compound  symmetry  theory  result  observed
Ba3Fe2MoO9  P-3m1  r²SCAN+U  shear modulus G 73.4 GPa; elastic modulus (E) 188 GPa; lateral contraction ratio ν 0.28; mass density 6.41 g/cc; modulus of hydrostatic compression 144 GPa; universal anisotropic index 0.97  -
AuTlS2  P42_12  DFT (r2SCAN)  shear modulus G 11 GPa; elastic modulus (E) 30 GPa  -
LiSb3O4Br2  Amm2  DFT (r2SCAN)  shear modulus G 28.4 GPa; elastic modulus (E) 72.2 GPa; lateral contraction ratio ν 0.27; mass density 5.61 g/cc; modulus of hydrostatic compression 47.1 GPa; universal anisotropic index 2.4  -
Pt8Ac3Na  R3m  DFT (r2SCAN)  shear modulus G 51 GPa; elastic modulus (E) 136 GPa  -
ScMnO3  P2_1/c  r²SCAN+U  shear modulus G 71.3 GPa; elastic modulus (E) 182 GPa; lateral contraction ratio ν 0.28; mass density 4.66 g/cc; modulus of hydrostatic compression 120 GPa; universal anisotropic index 1.0  ScMnO3 (hexagonal, LuMnO3 type, P63cm): density 4.48 g/cm³ (X-ray)
BiLaO2S  P2_1/m  DFT (r2SCAN)  shear modulus G 28.0 GPa; elastic modulus (E) 74.5 GPa; lateral contraction ratio ν 0.33; mass density 6.72 g/cc; modulus of hydrostatic compression 73.1 GPa; universal anisotropic index 1.4  -
4H-AlN  P6_3mc  r²SCAN+rVV10  shear modulus G 132 GPa; elastic modulus (E) 329 GPa  AlN (hexagonal, P63mc): Young's modulus 345 GPa; AlN (wurtzite, P63mc): shear modulus 154 GPa (single crystal, indentation)
Al5Pd4Sr2  Pnma  DFT (r2SCAN)  shear modulus G 38.2 GPa; elastic modulus (E) 99.9 GPa; lateral contraction ratio ν 0.31; mass density 5.63 g/cc; modulus of hydrostatic compression 85.0 GPa; universal anisotropic index 0.19  -
CuNi9Ta2  P4/mmm  DFT (r2SCAN)  shear modulus G 100 GPa; elastic modulus (E) 261 GPa  -
SrMgTiPt2  I-4m2  DFT (r2SCAN)  shear modulus G 29.2 GPa; elastic modulus (E) 79.4 GPa; lateral contraction ratio ν 0.36; mass density 8.64 g/cc; modulus of hydrostatic compression 93.2 GPa; universal anisotropic index 0.19  -
AuPtScY  P4mm  DFT (r2SCAN)  shear modulus G 35.0 GPa; elastic modulus (E) 95.4 GPa; lateral contraction ratio ν 0.36; mass density 10.8 g/cc; modulus of hydrostatic compression 117 GPa; universal anisotropic index 0.04  -
SnWTi6  Amm2  DFT (r2SCAN)  shear modulus G 47.7 GPa; elastic modulus (E) 127 GPa; lateral contraction ratio ν 0.33; mass density 7.07 g/cc; modulus of hydrostatic compression 127 GPa; universal anisotropic index 1.3  -
TaTiTe4  P2/m  r²SCAN+rVV10  shear modulus G 23.1 GPa; elastic modulus (E) 56.0 GPa; lateral contraction ratio ν 0.22; mass density 7.46 g/cc; modulus of hydrostatic compression 29.1 GPa; universal anisotropic index 1.6  -
Sn2Rh3Fe3  Pmmm  DFT (r2SCAN)  shear modulus G 57 GPa; elastic modulus (E) 153 GPa  -
Ba3Sc2Ir2O12  Pn-3m  DFT (r2SCAN)  shear modulus G 93 GPa; elastic modulus (E) 232 GPa  -
GaZn4Sc5  P4/mmm  DFT (r2SCAN)  shear modulus G 50.5 GPa; elastic modulus (E) 126 GPa; lateral contraction ratio ν 0.25; mass density 4.99 g/cc; modulus of hydrostatic compression 83.3 GPa; universal anisotropic index 1.5  -